First-principles data

AgCuZnSiTeSe3 [P1, #1] was studied in r2SCAN+D4, where its unit cell volume equals 189.0 Å³ and its number of formula units Z equals 1.
Within r²SCAN, Sr3Ag2Ga9 [Immm] is found to have a unit cell volume (28 atoms) of 583.0 Å³ and a volume per atom of 20.82 Å³.
Within vdW-DF3-opt2, RbBrF2 [P63/mmc, #194] is found to have a unit cell volume (Z = 2) of 214.0 Å³.
Li3Ru3PdO8 [R-3m, #166] was studied in PET-OMat-S (machine-learned potential), where its unit cell volume (hexagonal axes, 45 atoms) equals 467.1 Å³ and its volume per atom equals 10.38 Å³.
Fe3CoPdNi [Cm, #8] was studied in EAM (force field), where its unit cell volume equals 145.6 Å³ and its number of atoms in the cell equals 12.
Within vdW-DF-cx, NbNi3 [Pmmn] is found to have a unit cell volume of 95.84 Å³, a number of atoms in the cell of 8 and a volume per atom of 11.98 Å³.
Within r²SCAN, InGaF4 [Cmcm] is found to have a unit cell volume of 378.5 Å³ and a number of formula units Z of 4.
TiMn2Cd [P4/mmm] was studied in WC (remark: doubtful), where its unit cell volume (4 atoms) equals 57.75 Å³.
Within r2SCAN+rVV10, Ga5AlN6 [P3m1, #156] is found to have a unit cell volume of 133.8 Å³, a number of atoms in the cell of 12 and a volume per atom of 11.15 Å³.
ScVAsSe2 [P2/m, #10] was studied in r2SCAN+rVV10, where its unit cell volume equals 1674 Å³ and its number of formula units Z equals 16.
C4F12O5Sb2 [C2/c] was studied in vdW-DF3-opt1, where its unit cell volume (Z = 4) equals 1262 Å³.
B2 NiGa [Pm-3m, #221] was studied in B3LYP, where its unit cell volume (Z = 1) equals 25.08 Å³.
NiAs-type BaO [P63/mmc] was studied in rigid-ion Morse (force field), where its unit cell volume (4 atoms) equals 83.57 Å³ and its volume per atom equals 20.89 Å³.
La2Au2Zn4InGa [C222, #21] was studied in HSE06, where its unit cell volume equals 422.2 Å³, its number of formula units Z equals 2 and its volume per atom equals 21.11 Å³.
Within PBE, ordered Ta0.5Nb0.5C [P-6m2, #187] is found to have a unit cell volume (4 atoms) of 52.79 Å³.
Within mBEEF, CaHfPt2 [P4/mmm, #123] is found to have a unit cell volume (4 atoms) of 79.03 Å³.
Li2IrSi3 [P63/mmc] was studied in r²SCAN, where its unit cell volume equals 169.3 Å³ and its number of atoms in the cell equals 12.
Within HISS, CaCo2SiSn [I4mm, #107] is found to have a unit cell volume (10 atoms) of 168.4 Å³.
Within r²SCAN, Ti3Ir2Si3 [Cmcm, #63] is found to have a unit cell volume of 474.2 Å³ and a number of atoms in the cell of 32.
Ta5VSe4 [Cmmm] was studied in r2SCAN+rVV10, where its unit cell volume equals 376.0 Å³ and its number of atoms in the cell equals 20.
LuAsSSe3 [P1, #1] was studied in PBEsol, where its unit cell volume equals 136.9 Å³ and its number of atoms in the cell equals 6.
CsCl-type ruthenium monosilicide was studied in LDA, where its unit cell volume (2 atoms) equals 24.29 Å³ and its volume per atom equals 12.15 Å³.
Hf3Cr2N5 [I4/mmm, #139] was studied in SevenNet-l3i5 (machine-learned potential), where its unit cell volume (20 atoms) equals 219.0 Å³.
Within PBEsol, RuWO5 [Amm2, #38] is found to have a unit cell volume (Z = 2) of 179.3 Å³ and a volume per atom of 12.80 Å³.